First-principles data

GaFe₈Zr₃ (No. 156) was studied in DFT-r2SCAN, where its total magnetic moment per atom equals 1.27 μB per atom.
Within r2SCAN+rVV10, VCr₂K₃Te₆ (No. 12) is found to have a total magnetic moment per atom of 0.67 μB per atom.
Hf3Zr4GeO16 (P-4) was studied in DFT-HSE06, where its total magnetic moment per atom equals 0.00 μB per atom.
Within r2SCAN+U+rVV10, CoCd₃Cl₈ (No. 166) is found to have a total magnetic moment per atom of 0.00 μB per atom.
CdAg₂SiTe₄ (No. 121) was studied in r2SCAN+rVV10, where its total magnetic moment per atom equals 0.00 μB per atom.
Within r2SCAN+U, beta-BiFeO3 (Pnma) is found to have a total magnetic moment per atom of 0.00 μB per atom. In experiments on BiFeO3 (perovskite), the saturation moment per atom is 0.01 μB (in a saturating field, 5 K, weak ferromagnetism of canted antiferromagnet, epitaxial film, SQUID magnetometry).
Within DFT-r2SCAN, Li2Ca3Ga9 (Immm) is found to have a total magnetic moment per atom of 0.00 μB per atom.
WMnNdNaO₆ (No. 4) was studied in DFT-r2SCAN (remark: 4f moments left out), where its total magnetic moment per atom equals 0.00 μB per atom.
Within DFT-r2SCAN, Y4ZnSi3 (Pmm2) is found to have a total magnetic moment per atom of 0.12 μB per atom.
Within rMS-RPBEl, Ti₂MnSe₄ (No. 12) (uud state) is found to have a total magnetic moment per atom of 0.14 μB per atom.
RhNi₁₄V (No. 38) was studied in DFT-r2SCAN, where its total magnetic moment per atom equals 0.53 μB per atom.
Y₂BaO₂ (No. 139) was studied in r2SCAN+rVV10, where its total magnetic moment per atom equals 0.00 μB per atom.
NiAlP (No. 194) (cell parameters taken from MgNiP) was studied in LDA (VWN), where its total magnetic moment per atom equals 0.00 μB per atom.
Within r2SCAN+U, Np₂Na₂RbO₇ (No. 2) is found to have a total magnetic moment per atom of 0.00 μB per atom.
Within vdW-DF-cx, Bi2Al2Te5 (P-3m1) is found to have a total magnetic moment per atom of 0.00 μB per atom.
Within r2SCAN+rVV10, SiH (No. 164) is found to have a total magnetic moment per atom of 0.00 μB per atom.
Y₆C₃S (No. 11) was studied in DFT-r2SCAN, where its total magnetic moment per atom equals 0.01 μB per atom.
Within DFT-PBEsol, Co₂UB₂ (No. 139) is found to have a total magnetic moment per atom of 0.00 μB per atom.
Within DFT-r2SCAN, UNiKS₄ (No. 11) is found to have a total magnetic moment per atom of 0.00 μB per atom.
Rh₃EuGe₇ (No. 167) was studied in DFT-r2SCAN, where its total magnetic moment per atom equals 0.00 μB per atom.
Within r2SCAN+U, V₂Ca₃Si₃O₁₂ (No. 2) is found to have a total magnetic moment per atom of 0.20 μB per atom.
Ru₂BaO₆ (No. 162) was studied in DFT-r2SCAN, where its total magnetic moment per atom equals 0.00 μB per atom.
Au₄NaK₂ (No. 166) was studied in r2SCAN+rVV10, where its total magnetic moment per atom equals 0.00 μB per atom.
Within DFT-r2SCAN, AuMn₂Zr₃ (No. 123) is found to have a total magnetic moment per atom of 0.79 μB per atom.
GaNb₆Sb (No. 200) was studied in DFT-r2SCAN, where its total magnetic moment per atom equals 0.12 μB per atom.
Within r2SCAN+U, Li₃WP₂O₈ (No. 12) is found to have a total magnetic moment per atom of 0.00 μB per atom.
Within DFT-r2SCAN, Na3Cd2Cl7 (Cmc21) is found to have a total magnetic moment per atom of 0.00 μB per atom.
Mn₂BaAs₂O (No. 123) (uud state) was studied in DFT-PBEsol, where its total magnetic moment per atom equals 0.38 μB per atom.
Ru2SiB2 (I4/mmm) was studied in DFT-r2SCAN, where its total magnetic moment per atom equals 0.00 μB per atom.
In₃SbS₂ (No. 36) was studied in r2SCAN+rVV10, where its total magnetic moment per atom equals 0.00 μB per atom.
ZnTe (F-43m) was studied in HSE06+D3, where its total magnetic moment per atom equals 0.00 μB per atom.
In₂PO₄F (No. 33) was studied in DFT-HSE06, where its total magnetic moment per atom equals 0.00 μB per atom.